Simulation summary

monoclinic BaZn2 in C2/c / DFT (r2SCAN) / atomic volume 25.8 Å3/atom